First-principles data

Compound  Space group  Method  Result
Au3Bi2Pd4  C2/m  r²SCAN  interband ε2 (0.5 eV) 93; interband ε2 (0.75 eV) 46; interband ε2 (1 eV) 25; interband ε2 (1.25 eV) 22; interband ε2 (1.5 eV) 24; interband ε2 (2 eV) 17
OY3Zr  Pm-3m  r²SCAN  interband ε2 (0.5 eV) 38; interband ε2 (0.75 eV) 32; interband ε2 (1 eV) 30; interband ε2 (1.25 eV) 28; interband ε2 (1.5 eV) 21; interband ε2 (2 eV) 16
ordered BaAg2Sb1.5As0.5  P-4m2  r2SCAN+rVV10  interband ε2 (3 eV) 14; interband ε2 (5 eV) 6.8
Ce2H2Pb  I4/mmm  r²SCAN  interband ε2 (0.5 eV) 24; interband ε2 (0.75 eV) 24; interband ε2 (1 eV) 27; interband ε2 (1.25 eV) 24; interband ε2 (1.5 eV) 22; interband ε2 (2 eV) 18